Within DFT (PBE), In3P2As in P3m1, trigonal is found to have a unit-cell volume (6 atoms) of 166.4 Å³.
Rb3NpF8 in I4/mmm, tetragonal was studied in r2SCAN+U, where its conventional cell volume equals 459.1 Å³ and its number of formula units Z equals 2.
Within r2SCAN meta-GGA, KSi2N3 in Cmc2_1, orthorhombic is found to have a unit cell volume (24 atoms) of 268.3 Å³ and a volume per atom of 11.18 Å³.
NaInS2 in I-42d, tetragonal was studied in PET-OMat-S (machine-learned potential), where its cell volume V (16 atoms) equals 441.2 Å³.
VMoO5 in P4/n, tetragonal was studied in r2SCAN+U+rVV10, where its volume of the unit cell (Z = 2) equals 177.2 Å³.
Within rigid-ion Morse (force field), ordered Ba0.375Sr0.625TiO3 in P4/mmm, tetragonal is found to have a volume of the unit cell (40 atoms) of 494.2 Å³.
Within r2SCAN meta-GGA, Zr4BN3 in Pm-3m, cubic is found to have a unit cell volume of 100.9 Å³ and a number of formula units Z of 1.
CoPt3Ni2 in C2/m, monoclinic was studied in DFT (PBEsol), where its unit cell volume (12 atoms) equals 155.0 Å³ and its volume per atom equals 12.92 Å³.
La2YRu in Cmcm, orthorhombic was studied in r2SCAN meta-GGA, where its conventional cell volume (Z = 4) equals 473.6 Å³ and its volume per atom equals 29.60 Å³.
Sr2OI2 in Cmmm, orthorhombic was studied in DFT (PBEsol), where its conventional cell volume equals 303.9 Å³, its number of atoms in the cell equals 10 and its volume per atom equals 30.39 Å³.
Within vdW-DF2, MgO in P4/mmm is found to have a unit cell volume (2 atoms) of 31.85 Å³.
Tl4AsP3S8Se8 in C2, monoclinic was studied in r2SCAN meta-GGA, where its cell volume equals 1342 Å³ and its number of atoms in the cell equals 48.
Within PET-OMat-S+D3(BJ) (machine-learned potential), ordered Mg0.2Zn0.8O in I-4m2, tetragonal is found to have a conventional cell volume of 241.6 Å³ and a number of atoms in the cell of 20.
Within DFT (PBEsol), CsAuC2 in P4_2/mmc, tetragonal is found to have a unit cell volume of 232.9 Å³, a number of atoms in the cell of 8 and a volume per atom of 29.11 Å³.
Within DFT (PBE), Li3Sb in Immm, orthorhombic is found to have a unit cell volume of 143.0 Å³ and a number of formula units Z of 2.
Within MACE-MPA-0 (machine-learned potential), ε-Cu3Sb in Pmmn is found to have a conventional cell volume (8 atoms) of 120.0 Å³ and a volume per atom of 15.00 Å³.
InPbSb in R3m, rhombohedral was studied in SOGGA, where its unit-cell volume (hexagonal axes) equals 536.3 Å³ and its number of atoms in the cell equals 18.
Within r2SCAN+rVV10, RbAlTe2 in I4/mcm is found to have a cell volume V (16 atoms) of 539.0 Å³.
InSbO4 in Cmmm, orthorhombic was studied in r2SCAN meta-GGA, where its unit cell volume equals 147.7 Å³, its number of formula units Z equals 2 and its volume per atom equals 12.31 Å³.
Within r2SCAN+rVV10, Ge-I is found to have a volume of the unit cell (8 atoms) of 180.7 Å³.
Within vdW-DF-cx, half-Heusler ScPdSb is found to have a unit cell volume (12 atoms) of 253.7 Å³.
Within r2SCAN meta-GGA, Nb3Al2C in P4_132, cubic is found to have a unit cell volume (Z = 4) of 357.1 Å³.
Ge2ZnO3 in C2/m was studied in LAK, where its unit cell volume (Z = 4) equals 339.1 Å³ and its volume per atom equals 14.13 Å³.
Within PET-OMat-S (machine-learned potential), ScHf2Fe9 in R-3m, rhombohedral is found to have a unit cell volume (hexagonal axes) of 486.9 Å³ and a number of atoms in the cell of 36.
Na3Ce3CrO8 in R-3m was studied in r2SCAN+U, where its unit cell volume (hexagonal axes) equals 669.1 Å³ and its number of atoms in the cell equals 45.
CsSiBO4 in P6_3mc, hexagonal was studied in DFT (PBE), where its volume of the conventional unit cell (14 atoms) equals 187.0 Å³ and its volume per atom equals 13.36 Å³.
Within r2SCAN meta-GGA, CaCO3 in P321 is found to have a unit cell volume (Z = 3) of 186.2 Å³ and a volume per atom of 12.41 Å³.
Within r2SCAN meta-GGA, Sc3Ni8Sn in P3m1 is found to have a unit-cell volume (12 atoms) of 161.0 Å³.
Ni6Ag2Co3CuSn4 in Cm, monoclinic was studied in PET-OMat-S (machine-learned potential), where its unit cell volume (Z = 2) equals 447.8 Å³.
BaAsO3 in Fm-3m was studied in MACE-MPA-0 (machine-learned potential), where its unit cell volume equals 549.4 Å³ and its number of atoms in the cell equals 40.
PbZrF6 in P-6, hexagonal was studied in HSE06 hybrid DFT, where its cell volume V (8 atoms) equals 119.3 Å³ and its volume per atom equals 14.91 Å³.
Within HSE06 hybrid DFT, Ti7Mo in P4/mmm, tetragonal is found to have a unit cell volume of 134.6 Å³ and a number of formula units Z of 1.